{"formula": "Ag3 Ba2 O6 Sr1", "sg": "P4/mmm", "xc": "r²SCAN", "Sr quadrupolar coupling constant CQ (absolute value) [MHz]": 27.2, "highest ν_NQR(Sr) [MHz]": 4.54}
{"formula": "As1 O4 Sb1", "sg": "P2₁/m", "xc": "r²SCAN+rVV10", "As quadrupolar coupling constant CQ (absolute value) [MHz]": 43.5, "highest ν_NQR(As) [MHz]": 22.2}
{"formula": "Hf2 Rh3 Zr1", "sg": "P3̄m1", "xc": "r²SCAN", "Zr quadrupolar coupling constant CQ (absolute value) [MHz]": 13.1, "highest ν_NQR(Zr) [MHz]": 3.92}
{"formula": "Ca1 Cu1 La2", "sg": "P4/mmm", "xc": "r²SCAN", "La quadrupolar coupling constant CQ (absolute value) [MHz]": 31.4, "highest ν_NQR(La) [MHz]": 6.73, "EFG tensor eigenvalue Vzz for Cu [×10²¹ V/m²]": 0.71, "asymmetry parameter η of the Cu EFG tensor": 0.00, "Cu quadrupolar coupling constant CQ (absolute value) [MHz]": 3.79, "highest ν_NQR(Cu) [MHz]": 1.89}
{"formula": "La2Sc2Ga2O", "sg": "I4/mmm", "xc": "r²SCAN", "Sc quadrupolar coupling constant CQ (absolute value) [MHz]": 8.47, "highest ν_NQR(Sc) [MHz]": 1.78, "EFG tensor eigenvalue Vzz for Ga [×10²¹ V/m²]": 0.34, "asymmetry parameter η of the Ga EFG tensor": 0.00, "Ga quadrupolar coupling constant CQ (absolute value) [MHz]": 1.40, "highest ν_NQR(Ga) [MHz]": 0.699}
{"formula": "Cr1 Si6 Ta2", "sg": "C222", "xc": "r²SCAN", "Cr quadrupolar coupling constant CQ (absolute value) [MHz]": 5.83, "highest ν_NQR(Cr) [MHz]": 2.92}
{"formula": "AlB2-type molybdenum diboride", "xc": "r²SCAN", "B quadrupolar coupling constant CQ (absolute value) [MHz]": 0.371, "highest ν_NQR(B) [MHz]": 0.185}
{"formula": "Ba2Pd6BP", "sg": "R-3m", "xc": "r²SCAN", "B quadrupolar coupling constant CQ (absolute value) [MHz]": 0.578, "highest ν_NQR(B) [MHz]": 0.289, "EFG tensor eigenvalue Vzz for P [×10²¹ V/m²]": -0.76, "asymmetry parameter η of the P EFG tensor": 0.00}
{"formula": "ordered Zr₀.₅Ti₀.₅Te₂", "sg": "C2/m", "xc": "r²SCAN+rVV10", "Ti quadrupolar coupling constant CQ (absolute value) [MHz]": 14.5, "highest ν_NQR(Ti) [MHz]": 3.10}
{"formula": "Ce1 Cu2 Ge2", "sg": "I4/mmm", "xc": "r²SCAN", "Ge quadrupolar coupling constant CQ (absolute value) [MHz]": 36.3, "highest ν_NQR(Ge) [MHz]": 6.04}
{"formula": "Ti2AlSn", "sg": "P4/mmm", "xc": "r²SCAN", "Al quadrupolar coupling constant CQ (absolute value) [MHz]": 11.0, "highest ν_NQR(Al) [MHz]": 3.30, "EFG tensor eigenvalue Vzz for Sn [×10²¹ V/m²]": -13.4, "asymmetry parameter η of the Sn EFG tensor": 0.00}
{"formula": "SrBr₂·2H₂O", "sg": "C2/c", "xc": "r²SCAN", "O quadrupolar coupling constant CQ (absolute value) [MHz]": 8.32, "highest ν_NQR(O) [MHz]": 2.27, "EFG tensor eigenvalue Vzz for Br [×10²¹ V/m²]": -3.77, "asymmetry parameter η of the Br EFG tensor": 0.94, "Br quadrupolar coupling constant CQ (absolute value) [MHz]": 28.1, "highest ν_NQR(Br) [MHz]": 16.0}
{"formula": "C₁₆H₁₈Au₂Cl₂S₂", "sg": "P2₁/c", "xc": "r²SCAN+rVV10", "Cl quadrupolar coupling constant CQ (absolute value) [MHz]": 35.2, "highest ν_NQR(Cl) [MHz]": 17.6}
{"formula": "Au4 Hf1 Sn4 Zr2", "sg": "I4̄2m", "xc": "r²SCAN", "Zr quadrupolar coupling constant CQ (absolute value) [MHz]": 1.66, "highest ν_NQR(Zr) [MHz]": 0.499}
{"formula": "Br6 Cs1 Pu1", "sg": "R3̄m", "xc": "r²SCAN+U", "Br quadrupolar coupling constant CQ (absolute value) [MHz]": 158, "highest ν_NQR(Br) [MHz]": 79.4}
{"formula": "Hf2TiInC", "sg": "P4/mmm", "xc": "r²SCAN", "Ti quadrupolar coupling constant CQ (absolute value) [MHz]": 73.0, "highest ν_NQR(Ti) [MHz]": 15.6, "EFG tensor eigenvalue Vzz for In [×10²¹ V/m²]": -2.70, "asymmetry parameter η of the In EFG tensor": 0.00, "In quadrupolar coupling constant CQ (absolute value) [MHz]": 50.3, "highest ν_NQR(In) [MHz]": 8.39}